{"compound": "LaRh4In", "space_group": "F-43m, no. 216", "method": "DFT (r2SCAN)", "plasma frequency [eV]": 3.57, "square root of the mean-square Fermi velocity [×10⁵ m/s]": 2.77, "ρλ [×10⁻¹⁶ Ω m²]": 12.5}
{"compound": "ScZr2Fe9", "space_group": "R-3m, no. 166", "method": "DFT (r2SCAN)", "plasma frequency [eV]": 3.09, "square root of the mean-square Fermi velocity [×10⁵ m/s]": 3.19, "ρλ [×10⁻¹⁶ Ω m²]": 17.9, "lowest plasma frequency ωp [eV]": 2.33, "largest principal plasma frequency [eV]": 3.41, "ρλ product along the best axis [×10⁻¹⁶ Ω m²]": 14.8}
{"compound": "Au2Ga2Sn", "space_group": "P63/mmc, no. 194", "method": "DFT (r2SCAN)", "plasma frequency [eV]": 6.54, "square root of the mean-square Fermi velocity [×10⁵ m/s]": 10.7, "ρλ [×10⁻¹⁶ Ω m²]": 12.7, "lowest plasma frequency ωp [eV]": 4.79, "largest principal plasma frequency [eV]": 7.26, "ρλ product along the best axis [×10⁻¹⁶ Ω m²]": 10.3}
{"compound": "Sc4Ti2Si3N3", "space_group": "C2/c, no. 15", "method": "DFT (r2SCAN)", "plasma frequency [eV]": 2.33, "square root of the mean-square Fermi velocity [×10⁵ m/s]": 3.10, "ρλ [×10⁻¹⁶ Ω m²]": 30.1, "lowest plasma frequency ωp [eV]": 1.69, "largest principal plasma frequency [eV]": 2.68, "ρλ product along the best axis [×10⁻¹⁶ Ω m²]": 24.3}
{"compound": "Y2MgAu3Ga4", "space_group": "P-4m2", "method": "DFT (r2SCAN)", "plasma frequency [eV]": 5.01, "square root of the mean-square Fermi velocity [×10⁵ m/s]": 6.62, "ρλ [×10⁻¹⁶ Ω m²]": 14.0, "lowest plasma frequency ωp [eV]": 4.08, "largest principal plasma frequency [eV]": 5.41, "ρλ product along the best axis [×10⁻¹⁶ Ω m²]": 12.3}
{"compound": "Ti3BiH", "space_group": "Pm-3m, no. 221", "method": "DFT (r2SCAN)", "plasma frequency [eV]": 2.46, "square root of the mean-square Fermi velocity [×10⁵ m/s]": 2.35, "ρλ [×10⁻¹⁶ Ω m²]": 20.2}
{"compound": "SrAg5Se4", "space_group": "Immm, no. 71", "method": "DFT (r2SCAN)", "plasma frequency [eV]": 2.13, "square root of the mean-square Fermi velocity [×10⁵ m/s]": 2.88, "ρλ [×10⁻¹⁶ Ω m²]": 34.6, "lowest plasma frequency ωp [eV]": 1.08, "largest principal plasma frequency [eV]": 2.75, "ρλ product along the best axis [×10⁻¹⁶ Ω m²]": 23.7}
{"compound": "Co5Ni2Rh2", "space_group": "P-1", "method": "DFT (r2SCAN)", "plasma frequency [eV]": 5.13, "square root of the mean-square Fermi velocity [×10⁵ m/s]": 3.66, "ρλ [×10⁻¹⁶ Ω m²]": 9.38, "lowest plasma frequency ωp [eV]": 4.90, "largest principal plasma frequency [eV]": 5.42, "ρλ product along the best axis [×10⁻¹⁶ Ω m²]": 9.24}
{"compound": "Sr2MgIn7", "space_group": "P-4m2, no. 115", "method": "DFT (r2SCAN)", "plasma frequency [eV]": 4.01, "square root of the mean-square Fermi velocity [×10⁵ m/s]": 8.47, "ρλ [×10⁻¹⁶ Ω m²]": 27.6, "lowest plasma frequency ωp [eV]": 2.28, "largest principal plasma frequency [eV]": 4.64, "ρλ product along the best axis [×10⁻¹⁶ Ω m²]": 21.4}
{"compound": "Mg4In4Sn5", "space_group": "I4/m", "method": "DFT (r2SCAN)", "plasma frequency [eV]": 6.20, "square root of the mean-square Fermi velocity [×10⁵ m/s]": 9.12, "ρλ [×10⁻¹⁶ Ω m²]": 12.4, "lowest plasma frequency ωp [eV]": 6.02, "largest principal plasma frequency [eV]": 6.55, "ρλ product along the best axis [×10⁻¹⁶ Ω m²]": 11.4}
{"compound": "Mn3Se4", "space_group": "P-1, no. 2", "method": "DFT (r2SCAN)", "plasma frequency [eV]": 0.87, "square root of the mean-square Fermi velocity [×10⁵ m/s]": 2.35, "ρλ [×10⁻¹⁶ Ω m²]": 173, "lowest plasma frequency ωp [eV]": 0.54, "largest principal plasma frequency [eV]": 1.17, "ρλ product along the best axis [×10⁻¹⁶ Ω m²]": 112}
{"compound": "Sc4RuGa", "space_group": "P4/mmm, no. 123", "method": "DFT (r2SCAN)", "plasma frequency [eV]": 2.44, "square root of the mean-square Fermi velocity [×10⁵ m/s]": 2.35, "ρλ [×10⁻¹⁶ Ω m²]": 21.9, "lowest plasma frequency ωp [eV]": 0.93, "largest principal plasma frequency [eV]": 2.92, "ρλ product along the best axis [×10⁻¹⁶ Ω m²]": 15.6}
{"compound": "Y3Rh2IrZn3", "space_group": "P-62m, no. 189", "method": "DFT (r2SCAN)", "plasma frequency [eV]": 3.63, "square root of the mean-square Fermi velocity [×10⁵ m/s]": 4.41, "ρλ [×10⁻¹⁶ Ω m²]": 18.6, "lowest plasma frequency ωp [eV]": 3.62, "largest principal plasma frequency [eV]": 3.64, "ρλ product along the best axis [×10⁻¹⁶ Ω m²]": 17.0}
{"compound": "La4NiAg3", "space_group": "P4/mmm, no. 123", "method": "DFT (r2SCAN)", "plasma frequency [eV]": 4.38, "square root of the mean-square Fermi velocity [×10⁵ m/s]": 4.67, "ρλ [×10⁻¹⁶ Ω m²]": 12.8, "lowest plasma frequency ωp [eV]": 4.12, "largest principal plasma frequency [eV]": 4.51, "ρλ product along the best axis [×10⁻¹⁶ Ω m²]": 11.7}
{"compound": "Y2Cd3Pb3", "space_group": "Pmmm", "method": "DFT (r2SCAN)", "plasma frequency [eV]": 5.28, "square root of the mean-square Fermi velocity [×10⁵ m/s]": 8.03, "ρλ [×10⁻¹⁶ Ω m²]": 15.3, "lowest plasma frequency ωp [eV]": 5.20, "largest principal plasma frequency [eV]": 5.35, "ρλ product along the best axis [×10⁻¹⁶ Ω m²]": 15.2}
{"compound": "La7Ir2Te2", "space_group": "Imm2", "method": "DFT (r2SCAN)", "plasma frequency [eV]": 1.28, "square root of the mean-square Fermi velocity [×10⁵ m/s]": 1.81, "ρλ [×10⁻¹⁶ Ω m²]": 60.5, "lowest plasma frequency ωp [eV]": 0.86, "largest principal plasma frequency [eV]": 1.66, "ρλ product along the best axis [×10⁻¹⁶ Ω m²]": 40.5}
{"compound": "Sc8IrIn2", "space_group": "Immm, no. 71", "method": "DFT (r2SCAN)", "plasma frequency [eV]": 2.12, "square root of the mean-square Fermi velocity [×10⁵ m/s]": 2.48, "ρλ [×10⁻¹⁶ Ω m²]": 29.6, "lowest plasma frequency ωp [eV]": 1.63, "largest principal plasma frequency [eV]": 2.62, "ρλ product along the best axis [×10⁻¹⁶ Ω m²]": 19.8}
{"compound": "Sr2YIrO6", "space_group": "P21/c, no. 14", "method": "DFT (r2SCAN)", "plasma frequency [eV]": 1.58, "square root of the mean-square Fermi velocity [×10⁵ m/s]": 1.96, "ρλ [×10⁻¹⁶ Ω m²]": 42.8, "lowest plasma frequency ωp [eV]": 1.42, "largest principal plasma frequency [eV]": 1.71, "ρλ product along the best axis [×10⁻¹⁶ Ω m²]": 37.1}
{"compound": "SrMg2Sn2", "space_group": "P21/m", "method": "DFT (r2SCAN)", "plasma frequency [eV]": 2.41, "square root of the mean-square Fermi velocity [×10⁵ m/s]": 6.78, "ρλ [×10⁻¹⁶ Ω m²]": 74.8, "lowest plasma frequency ωp [eV]": 0.64, "largest principal plasma frequency [eV]": 3.63, "ρλ product along the best axis [×10⁻¹⁶ Ω m²]": 38.0}
{"compound": "Au10Zn6Ga", "space_group": "P-31m, no. 162", "method": "DFT (r2SCAN)", "plasma frequency [eV]": 6.63, "square root of the mean-square Fermi velocity [×10⁵ m/s]": 10.2, "ρλ [×10⁻¹⁶ Ω m²]": 12.0, "lowest plasma frequency ωp [eV]": 6.51, "largest principal plasma frequency [eV]": 6.88, "ρλ product along the best axis [×10⁻¹⁶ Ω m²]": 10.8}
{"compound": "CuHf4S8", "space_group": "F-43m, no. 216", "method": "DFT (r2SCAN)", "plasma frequency [eV]": 2.61, "square root of the mean-square Fermi velocity [×10⁵ m/s]": 4.75, "ρλ [×10⁻¹⁶ Ω m²]": 34.8}
{"compound": "Ti8Co3Al4", "space_group": "P-4m2", "method": "DFT (r2SCAN)", "plasma frequency [eV]": 1.80, "square root of the mean-square Fermi velocity [×10⁵ m/s]": 1.73, "ρλ [×10⁻¹⁶ Ω m²]": 29.1, "lowest plasma frequency ωp [eV]": 1.06, "largest principal plasma frequency [eV]": 2.07, "ρλ product along the best axis [×10⁻¹⁶ Ω m²]": 22.4}
{"compound": "LaMgIn", "space_group": "Imma", "method": "DFT (r2SCAN)", "plasma frequency [eV]": 3.41, "square root of the mean-square Fermi velocity [×10⁵ m/s]": 4.89, "ρλ [×10⁻¹⁶ Ω m²]": 22.3, "lowest plasma frequency ωp [eV]": 2.67, "largest principal plasma frequency [eV]": 3.75, "ρλ product along the best axis [×10⁻¹⁶ Ω m²]": 19.2}
{"compound": "Ca2Pd5Zn4", "space_group": "Fmmm", "method": "DFT (r2SCAN)", "plasma frequency [eV]": 4.50, "square root of the mean-square Fermi velocity [×10⁵ m/s]": 6.33, "ρλ [×10⁻¹⁶ Ω m²]": 17.1, "lowest plasma frequency ωp [eV]": 3.42, "largest principal plasma frequency [eV]": 6.05, "ρλ product along the best axis [×10⁻¹⁶ Ω m²]": 10.8}
{"compound": "ZrRuAu2", "space_group": "P4/mmm", "method": "DFT (r2SCAN)", "plasma frequency [eV]": 2.60, "square root of the mean-square Fermi velocity [×10⁵ m/s]": 5.19, "ρλ [×10⁻¹⁶ Ω m²]": 44.5, "lowest plasma frequency ωp [eV]": 2.55, "largest principal plasma frequency [eV]": 2.69, "ρλ product along the best axis [×10⁻¹⁶ Ω m²]": 43.2}
{"compound": "TiTaSe4", "space_group": "P2/m", "method": "r²SCAN+rVV10", "plasma frequency [eV]": 3.46, "square root of the mean-square Fermi velocity [×10⁵ m/s]": 5.20, "ρλ [×10⁻¹⁶ Ω m²]": 21.9, "lowest plasma frequency ωp [eV]": 1.17, "largest principal plasma frequency [eV]": 4.36, "ρλ product along the best axis [×10⁻¹⁶ Ω m²]": 14.0}
{"compound": "HfMoN2", "space_group": "Pnma, no. 62", "method": "DFT (r2SCAN)", "plasma frequency [eV]": 3.05, "square root of the mean-square Fermi velocity [×10⁵ m/s]": 3.82, "ρλ [×10⁻¹⁶ Ω m²]": 23.3, "lowest plasma frequency ωp [eV]": 2.52, "largest principal plasma frequency [eV]": 3.74, "ρλ product along the best axis [×10⁻¹⁶ Ω m²]": 17.2}
{"compound": "HfCo6Zn6", "space_group": "Immm, no. 71", "method": "DFT (r2SCAN)", "plasma frequency [eV]": 3.47, "square root of the mean-square Fermi velocity [×10⁵ m/s]": 3.81, "ρλ [×10⁻¹⁶ Ω m²]": 17.7, "lowest plasma frequency ωp [eV]": 3.21, "largest principal plasma frequency [eV]": 3.79, "ρλ product along the best axis [×10⁻¹⁶ Ω m²]": 16.0}
{"compound": "TaFe9Al2", "space_group": "P4/mmm, no. 123", "method": "DFT (r2SCAN)", "plasma frequency [eV]": 2.93, "square root of the mean-square Fermi velocity [×10⁵ m/s]": 3.32, "ρλ [×10⁻¹⁶ Ω m²]": 21.6, "lowest plasma frequency ωp [eV]": 2.38, "largest principal plasma frequency [eV]": 3.17, "ρλ product along the best axis [×10⁻¹⁶ Ω m²]": 18.6}
{"compound": "CeRu2B2", "space_group": "Fddd", "method": "DFT (r2SCAN)", "plasma frequency [eV]": 1.72, "square root of the mean-square Fermi velocity [×10⁵ m/s]": 1.35, "ρλ [×10⁻¹⁶ Ω m²]": 26.1, "lowest plasma frequency ωp [eV]": 1.45, "largest principal plasma frequency [eV]": 1.88, "ρλ product along the best axis [×10⁻¹⁶ Ω m²]": 23.3}
{"compound": "TaMn4Ru", "space_group": "F-43m", "method": "DFT (r2SCAN)", "plasma frequency [eV]": 1.99, "square root of the mean-square Fermi velocity [×10⁵ m/s]": 1.87, "ρλ [×10⁻¹⁶ Ω m²]": 25.3, "degree of spin polarization of the current [%]": -5}
{"compound": "Mg3Au2Zn4", "space_group": "C2/m, no. 12", "method": "DFT (r2SCAN)", "plasma frequency [eV]": 7.11, "square root of the mean-square Fermi velocity [×10⁵ m/s]": 10.3, "ρλ [×10⁻¹⁶ Ω m²]": 10.6, "lowest plasma frequency ωp [eV]": 6.30, "largest principal plasma frequency [eV]": 7.49, "ρλ product along the best axis [×10⁻¹⁶ Ω m²]": 9.61}